Simulation summary

With HSE06, we obtain for Cs2CaMgAg2S4 [No. 21] a unit cell volume of 603.9 Å³, a number of formula units Z of 2 and a volume per atom of 30.20 Å³.
With MACE-MPA-0 (machine-learned potential), we obtain for Mg2ZrTiO6 [Fm-3m] a unit cell volume of 507.5 Å³, a number of formula units Z of 4 and a volume per atom of 12.69 Å³.
With r²SCAN, we obtain for Hg4SiS6 [No. 9] a unit cell volume of 1050 Å³ and a number of formula units Z of 4.
Calculations on TiTaAlC [No. 187] with MACE-MPA-0 (machine-learned potential) yield a unit cell volume (8 atoms) of 113.1 Å³ and a volume per atom of 14.14 Å³.
Calculations on Sc2Si2N4Se [P21/c] with r2SCAN+rVV10 yield a unit cell volume (18 atoms) of 234.4 Å³.
Calculations on svyatoslavite (CaAl2Si2O8) with r²SCAN yield a unit cell volume of 342.9 Å³ and a number of atoms in the cell of 26.
With SevenNet-0 (machine-learned potential), we obtain for Cu2MnGeTe4 [No. 42] a unit cell volume of 907.4 Å³ and a number of formula units Z of 4.
Calculations on NiIn3 [No. 139] with r²SCAN yield a unit cell volume (Z = 4) of 345.4 Å³.
With PET-OMat-S (machine-learned potential), we obtain for CsFe2As2 [I4/mmm] a unit cell volume (10 atoms) of 223.8 Å³.
With PET-OMat-S (machine-learned potential), we obtain for Ir6Ge2Si [P-62m] a unit cell volume of 129.0 Å³ and a number of formula units Z of 1.
With r²SCAN, we obtain for Ag2BeSiO4 [No. 1] a unit cell volume (Z = 3) of 268.3 Å³ and a volume per atom of 11.18 Å³.
Calculations on A15 Mo3Sn [No. 223] with LDA yield a unit cell volume (Z = 2) of 126.8 Å³.
With GGA-PBE, we obtain for AlB2-type CrB2 [P6/mmm] a unit cell volume (Z = 1) of 23.00 Å³.
Calculations on PdSc6S4 [No. 63] with r²SCAN yield a unit cell volume of 824.1 Å³, a number of formula units Z of 4 and a volume per atom of 18.73 Å³.
With GGA-PBE, we obtain for ordered Ta0.5Nb0.5Bi [No. 8] a unit cell volume (16 atoms) of 372.0 Å³.
With GGA-PBEsol, we obtain for Cu3CaTe4 [P-43m] a unit cell volume (Z = 1) of 197.2 Å³ and a volume per atom of 24.65 Å³.
With PET-MAD-S 1.6 (machine-learned potential), we obtain for AgAu5Cu10 [No. 71] a unit cell volume (Z = 2) of 444.1 Å³.
With MACE-MPA-0 (machine-learned potential), we obtain for Ti3Co2Ni2Si5 [No. 25] a unit cell volume of 169.6 Å³ and a number of formula units Z of 1.
With r²SCAN, we obtain for Ti6RhGa [No. 200] a unit cell volume of 128.0 Å³, a number of formula units Z of 1 and a volume per atom of 16.00 Å³.
With MACE-MPA-0+D3(BJ) (machine-learned potential), we obtain for Lu3CuGeS7 [No. 173] a unit cell volume of 455.1 Å³ and a number of atoms in the cell of 24.
Calculations on KInSe2 [No. 15] with LAK yield a unit cell volume of 2095 Å³ and a number of formula units Z of 16.
With LDA, we obtain for BiCuSeO [P4/nmm] a unit cell volume (8 atoms) of 130.8 Å³ and a volume per atom of 16.36 Å³.
With r²SCAN, we obtain for La2NiPN [No. 11] a unit cell volume (10 atoms) of 195.2 Å³.
With r²SCAN, we obtain for B2 CsBr a unit cell volume (Z = 1) of 80.99 Å³.
Calculations on Mg3CdZn3O7 [No. 160] with GGA-PBEsol yield a unit cell volume (hexagonal axes) of 522.3 Å³ and a number of atoms in the cell of 42.
Calculations on Li2CdGe [No. 129] with r²SCAN yield a unit cell volume (8 atoms) of 132.7 Å³.
With HISS+SOC, we obtain for NbAs [No. 109] a unit cell volume (Z = 4) of 136.7 Å³.
Calculations on LaNi4Si [No. 65] with HSE12s+SOC yield a unit cell volume (12 atoms) of 168.5 Å³ and a volume per atom of 14.04 Å³.
Calculations on Pd5AlGe [P4/mmm] with optB88-vdW yield a unit cell volume of 109.5 Å³, a number of formula units Z of 1 and a volume per atom of 15.65 Å³.
Calculations on MnFe2Cl8 [C2/m] with r2SCAN+U+rVV10 yield a unit cell volume (22 atoms) of 564.7 Å³ and a volume per atom of 25.67 Å³.
Calculations on NaAgS [No. 67] with PET-MAD-S 1.6+D3(BJ) (machine-learned potential) (remark: doubtful: it relaxed to a cell whose proportions differ from the given one's by over 8%) yield a unit cell volume of 277.5 Å³ and a number of formula units Z of 4.
Calculations on Cd6S5O [R3] with MACE-MPA-0 (machine-learned potential) yield a unit cell volume (hexagonal axes) of 879.7 Å³ and a number of atoms in the cell of 36.